Computed values

crystal  symmetry  method  result
PtNi3  Cmmm  EAM (force field)  unit cell volume (8 atoms) 91.90 Å³; volume per atom 11.49 Å³
graphite (C)  P63/mmc  rev-vdW-DF2  cell volume V (4 atoms) 34.60 Å³
FeSr2TeO6  I4/m  PET-OMat-S (machine-learned potential)  volume of the conventional unit cell 262.8 Å³; number of atoms in the cell 20
Tl3SbS3  R3m  DFT-LDA  cell volume V (hexagonal axes, 21 atoms) 528.0 Å³; volume per atom 25.14 Å³